Computed values

Rh2Se3 [R-3] by r²SCAN+rVV10 => conventional cell volume (hexagonal axes, Z = 6) 581.7 Å³
GaInAl2O6 [P-3m1] by PET-OMAD-S (machine-learned potential) => unit cell volume (10 atoms) 102.7 Å³
Ba5Sb2O2 [Pnma] by HSE => cell volume V 1261 Å³, number of formula units Z 4, volume per atom 35.02 Å³
Y2Fe3Al [P63/mmc] by r²SCAN => unit-cell volume (Z = 2) 210.6 Å³
Sn2ZrHfS8 [C2/m] by GGA-PBEsol => unit cell volume (24 atoms) 551.9 Å³
Be3ZnSe4 [P-43m] by HSE => unit cell volume (Z = 1) 148.2 Å³
NbVLi2O6 [R-3] by GGA-PBE => unit cell volume (hexagonal axes) 302.7 Å³, number of formula units Z 3
MoNbSi4 [F222] by GGA-PBEsol => unit cell volume (Z = 4) 332.9 Å³, volume per atom 13.87 Å³
HfMnHg4 [P4/nmm] by r²SCAN => volume of the conventional unit cell (12 atoms) 265.7 Å³
C17H15N7O [P-1] by r²SCAN+rVV10 => cell volume V 741.6 Å³, number of atoms in the cell 80
ZrGeO4 [Cmmm] by mBEEF => unit cell volume 133.2 Å³, number of formula units Z 2, volume per atom 11.10 Å³
SnMg3Se2Te2 [Pmmm] by r²SCAN => cell volume V 202.7 Å³, number of formula units Z 1
L21 InPd2Y by r²SCAN => unit-cell volume 307.7 Å³, number of formula units Z 4, volume per atom 19.23 Å³
InPt2YP [P4/nmm] by r²SCAN => conventional cell volume (10 atoms) 195.4 Å³
Sn2Si3C2Ge3 [R3m] by DFT-LDA => unit cell volume (hexagonal axes) 555.7 Å³, number of atoms in the cell 30
PdTaGe [P-6m2] by SCAN+rVV10 => conventional cell volume (3 atoms) 45.91 Å³
ScMgNS [P4/mmm] by r²SCAN+D3(BJ)-ATM => cell volume V (Z = 1) 56.73 Å³, volume per atom 14.18 Å³
wurtzite LiBr by SevenNet-0+D3(BJ) (machine-learned potential) => unit cell volume 97.43 Å³, number of atoms in the cell 4
In2AgSr [R3m] by PET-OMAD-S (machine-learned potential) => unit cell volume (hexagonal axes, Z = 3) 330.9 Å³
OsTh2Te2 [P-3m1] by GGA-PBE => conventional cell volume 172.0 Å³, number of atoms in the cell 5
InGa3P2As2 [R3m] by GGA-PBEsol => volume of the conventional unit cell (hexagonal axes, 24 atoms) 543.7 Å³
PbS2 [Pnnm] by vdW-DF-C09 => cell volume V 165.7 Å³, number of atoms in the cell 6
Al4InSb4P [Cm] by PBEsol+D3(BJ) => unit cell volume 553.0 Å³, number of atoms in the cell 20, volume per atom 27.65 Å³
Mn3CdS4 [Pmn2_1] by r²SCAN+rVV10 => unit cell volume 353.6 Å³, number of atoms in the cell 16
TiPbCSn [Pmm2] by MACE-MPA-0 (machine-learned potential) => cell volume (Z = 1) 86.17 Å³, volume per atom 21.54 Å³
PdPtIr2Si4 [Pm] by GGA-PBEsol => unit-cell volume 115.1 Å³, number of formula units Z 1, volume per atom 14.39 Å³
Ca(OH)Cl [P63mc] by optB86b-vdW => unit cell volume (Z = 2) 125.5 Å³
MgCd3HgSeTe4 [P1] by PBEsol+D3 => cell volume V 320.3 Å³, number of atoms in the cell 10, volume per atom 32.03 Å³
Be2GeON2 [Cmc2_1] by r²SCAN => unit cell volume (Z = 4) 207.6 Å³
tetragonal TiBaO3 by GGA-PBE => cell volume V (Z = 1) 67.53 Å³, volume per atom 13.51 Å³
Al3Ir2La2 [C2/m] by r²SCAN+SOC => cell volume V 293.3 Å³, number of formula units Z 2
Cu2InBSe4 [I-4] by DFT-LDA => unit cell volume 312.1 Å³, number of atoms in the cell 16, volume per atom 19.51 Å³